Simulation summary

Compound, Space group, Method, Result
Sr2Pd4As3Sb, P-4m2, GGA-PBEsol, volume of the unit cell 202.5 Å³; number of formula units Z 1; volume per atom 20.25 Å³
Hg2SO4, P2/c, r2SCAN+D3(BJ), volume of the unit cell (14 atoms) 232.5 Å³
Mg2LaSb2, Cmcm, r2SCAN+rVV10, volume of the unit cell (20 atoms) 534.2 Å³
Ga3InSe4, P21/m, r2SCAN+D4, volume of the unit cell 415.1 Å³; number of atoms in the cell 16
Bi3KCs, Fmmm, GGA-PBEsol, volume of the unit cell (40 atoms) 1712 Å³
Nb3SrCl3F6, C2/m, r²SCAN, volume of the unit cell 988.0 Å³; number of formula units Z 4
InBrCl2, P1, HSE06+D3, volume of the unit cell 235.3 Å³; number of formula units Z 2; volume per atom 29.41 Å³
CuCrSbO6, P42nm, r2SCAN+U, volume of the unit cell 184.3 Å³; number of formula units Z 2
SnZnAu2, P21/m, r²SCAN, volume of the unit cell 153.8 Å³; number of atoms in the cell 8
Zn2Cd2BeTe5, Imm2, r²SCAN, volume of the unit cell 596.6 Å³; number of atoms in the cell 20; volume per atom 29.83 Å³
LiKSe, Pnma, GGA-PBEsol, volume of the unit cell 277.8 Å³; number of atoms in the cell 12
Ba2V3O8(OH), P21/m, r2SCAN+U, volume of the unit cell 410.4 Å³; number of atoms in the cell 30